Simulation summary

## 1T'-molybdenum(IV) telluride
r²SCAN+D4 results
exfoliation energy: 18.4 meV/Å²
E_exf (no vdW term): 4.02 meV/Å²

## tellurium disulfide (space group R-3m)
r²SCAN+rVV10 results
exfoliation energy: 17.2 meV/Å²
E_exfol/atom: 72 meV atom⁻¹
exfoliation energy relative to a lower-energy bulk stacking: 18.2 meV/Å²